Calculated properties

Formula; Symmetry; Case; Functional; Remark; Result
Pd6CuAl2; P42/mnm; -; r2SCAN meta-GGA; -; "average Bader charge of Pd -0.65 e; average Bader charge of Cu 0.22 e; average Bader charge of Al 1.85 e"
Pt3TeSe3S2; Cm; -4.5% biaxial strain in the (010) plane, other dimensions held; DFT-LDA; -; density of states within about 0.2 eV of the Fermi energy 0.243 states/eV per atom
Hf3GaC2; P63/mmc; -; r2SCAN meta-GGA; -; electron-phonon resistivity at 300 K 21.2 uOhm cm
TaRh3; P63/mmc; (0001) slab, 11.0 Å film; DFT (PBEsol); -; density of states within about 0.2 eV of the Fermi energy 1.135 states/eV per atom
InSnSb; P3m1; -; r2SCAN+rVV10; -; "C11 77.8 GPa; C12 15.4 GPa; C13 33.9 GPa; C33 61.2 GPa; C44 31.9 GPa; C14 -14.9 GPa"
AuSiAs; R3m; -1.5% uniaxial strain along [11-20]; DFT (PBEsol); doubtful; "mean high-frequency relative permittivity 13.99; static refractive index n(0) averaged over directions 3.741"
Zr3Al5; Cmcm; -; r2SCAN meta-GGA; -; average interband contribution to Im(ε) in the 800–2500 nm range 34
K2HfTe3; C2/m; (10-1) slab; r2SCAN+rVV10; -; E_vac − E_VBM 4.72 eV
ZrSn2S3Se3; P3m1; -0.75% uniaxial strain along [11-20]; r2SCAN+D3(BJ); -; min. optical phonon freq. at Γ (imag. as negative) 20.36 1/cm
ScHf3; P63/mmc; -; r2SCAN meta-GGA; -; magnetization M 0.00 μB/atom
CsHf2Br9; P2/c; -; r2SCAN+rVV10; -; "n(Cs 5p) per atom summed over filled states 6.0; DOS-weighted average of E − E_VBM over occupied Cs 5p states -6.59 eV; n(Hf 5d) per atom summed over filled states 2.5; n(Br 4p) per atom summed over filled states 5.3; DOS-weighted average of E − E_VBM over occupied Br 4p states -1.50 eV"
hafnium(IV) oxide; Pca21; pair made of an yttrium-for-hafnium substitution and a fluorine-for-oxygen substitution; HSE06 hybrid DFT; -; "binding energy (Fermi level in the middle of the gap, energy released on pairing) 0.43 eV; binding energy (neutral defects, energy released on pairing) 5.49 eV"
Cs3Tb2DyS6; C2/m; fluorine-for-sulfur substitution, site 4i at 0.23 0 0.68, in the growth that favours it most; r2SCAN+rVV10 with HSE06 band edges; -; "ΔE_f(q = +1) with the Fermi energy at the VBM -1.95 eV; ΔE_f(q = 0) with the Fermi energy at the VBM 1.00 eV"
Pd8SiP2; C2/m; -; r2SCAN meta-GGA; -; "spectral width of the hyperbolic regime 0.00 eV; average interband contribution to Im(ε) in the 800–2500 nm range 28"
Sr2Cu4AgAs3; P-4m2; -; r2SCAN meta-GGA; -; "average Bader charge of Sr 1.41 e; average Bader charge of Cu 0.04 e; average Bader charge of Ag -0.22 e; average Bader charge of As -0.92 e"
TlGdSe4; P4/nbm; -; r2SCAN+rVV10 shifted to the HSE06 gap; -; "calculated offset of the absorption onset above the band gap 1.08 eV; optical absorption edge at 10 μm⁻¹ (direct transitions only) 2.53 eV; 589 nm absorption coefficient due to k-conserving transitions 0.00 per μm; limiting efficiency of a 0.5-micrometre-thick solar cell based on the direct absorption spectrum 7.8 %"
ordered Zn0.75Cd0.25S0.25Se0.5Te0.25; Cm; -; optB88-vdW; doubtful: it includes the strain energy of another functional's geometry; E_mix (ref. Zn4SSe2Te and Cd4SSe2Te, both Cm) 8.610 meV per atom
La4S2TeSeH4; C2/m; +2.4% biaxial strain in the (001) plane; r2SCAN+D3(BJ)-ATM; -; "min. optical phonon freq. at Γ (imag. as negative) 79.76 1/cm; mean high-frequency relative permittivity 7.246; static refractive index n(0) averaged over directions 2.692"
In2VO5; Pna21; -; r2SCAN+U; -; "d_NN(V–O) 1.74 Å; d_NN(In–O) 2.11 Å"
a-Se72Ge16Sn12; -; -; r2SCAN+rVV10; a learned potential made the glass; "harmonic c_V at 100 K 0.210 kJ/(kg K); harmonic c_V at 150 K 0.250 kJ/(kg K); harmonic c_V at 200 K 0.269 kJ/(kg K); harmonic c_V at 250 K 0.280 kJ/(kg K); harmonic c_V at 300 K 0.286 kJ/(kg K); harmonic c_V at 400 K 0.293 kJ/(kg K)"
LaAu2Zn; Pnma; -; r2SCAN meta-GGA; -; "reflectance at a wavelength of 450 nm 51 %; reflectance at a wavelength of 550 nm 58 %; reflectance at a wavelength of 633 nm 60 %; reflectance at a wavelength of 650 nm 61 %"
hexagonal MnNiSi; -; at 3 GPa; DFT (PBEsol); -; volume strain ε_V -1.484 %
Ba2MgTe3; Pnma; -; r2SCAN meta-GGA; -; "rigidity modulus 17 GPa; Young's modulus (Y) 44 GPa"
ordered Ba0.5Sr0.5Au; Amm2; -; r2SCAN meta-GGA; -; "reflectance at a wavelength of 450 nm 31 %; reflectance at a wavelength of 550 nm 34 %; reflectance at a wavelength of 633 nm 54 %; reflectance at a wavelength of 650 nm 57 %"